First-principles data

Pd(111)/berlinite-structured GaPO$_{4}$(01−12) by r2SCAN+rVV10 (remark: this method failed a lab check: a work of adhesion's change between two substrates) -> reversible work per unit area to separate the interface into two free surfaces 0.96 J/m2, metal–substrate work of adhesion W$_{a}$ (not exceeding 2σ_metal) 0.96 J/m2, contact angle 119 degrees